Calculated properties

Q: What does r²SCAN+U give for F6 Ni1 V1 in P-1, #2?
A: The electron mass (at 6° from a) is 18 m_e and the electron mass (at 8° from [1−1−1]) is 49 m_e.